Within r2SCAN+rVV10, Cs4NaBi2 (R-3m) is found to have a max ν$_{NQR}$(²⁰⁹Bi) of 180.79 MHz.